ScZrPt6 in P4/mmm | r²SCAN | CIELAB lightness L* 80 | CIE a* 5 | b* -5 | chroma in the CIE L*a*b* colour space 7
NbSb2 in I4/mcm | r²SCAN | CIELAB lightness L* 76 | CIE a* -1 | b* 2 | chroma in the CIE L*a*b* colour space 2
CaAuIn in P-62m | r²SCAN | CIELAB lightness L* 83 | CIE a* -1 | b* 9 | chroma in the CIE L*a*b* colour space 9
Sr3Pt4Sb4 in Immm | r2SCAN+rVV10 | CIELAB lightness L* 74 | CIE a* 5 | b* 9 | chroma in the CIE L*a*b* colour space 10
Ca4Sb3 in I-43d | r2SCAN+rVV10 | CIELAB lightness L* 64 | CIE a* -5 | b* -9 | chroma in the CIE L*a*b* colour space 10
La6PSe2S3 in C2/m | r2SCAN+rVV10 | CIELAB lightness L* 44 | CIE a* 20 | b* -12 | chroma in the CIE L*a*b* colour space 23
ZnGa2Al9 in P4/mmm | r²SCAN | CIELAB lightness L* 96 | CIE a* 0.00 | b* -1 | chroma in the CIE L*a*b* colour space 1
Mg3Zn4Ga2 in C2/m | r²SCAN | CIELAB lightness L* 90 | CIE a* -1 | b* -3 | chroma in the CIE L*a*b* colour space 3
YPd2Zn2 in P2_1/m | r²SCAN | CIELAB lightness L* 77 | CIE a* 7 | b* 12 | chroma in the CIE L*a*b* colour space 14
V3S4 in P63/m | r²SCAN | CIELAB lightness L* 62 | CIE a* -1 | b* 0.00 | chroma in the CIE L*a*b* colour space 1
La3Zn3Al8 in Immm | r²SCAN | CIELAB lightness L* 83 | CIE a* 1 | b* -2 | chroma in the CIE L*a*b* colour space 2
La2Rh7 in R-3m | r²SCAN | CIELAB lightness L* 84 | CIE a* 1 | b* 3 | chroma in the CIE L*a*b* colour space 3
PrSbTe in P4/nmm | r2SCAN+rVV10 | CIELAB lightness L* 62 | CIE a* 6 | b* -12 | chroma in the CIE L*a*b* colour space 14
LaRuSn2 in P2_1/m | r²SCAN | CIELAB lightness L* 74 | CIE a* -2 | b* 4 | chroma in the CIE L*a*b* colour space 5
Zr3GaCN in P-3m1 | r²SCAN | CIELAB lightness L* 78 | CIE a* -4 | b* 4 | chroma in the CIE L*a*b* colour space 5
ZrPtZn2 in Cmcm | r²SCAN | CIELAB lightness L* 79 | CIE a* -3 | b* 2 | chroma in the CIE L*a*b* colour space 4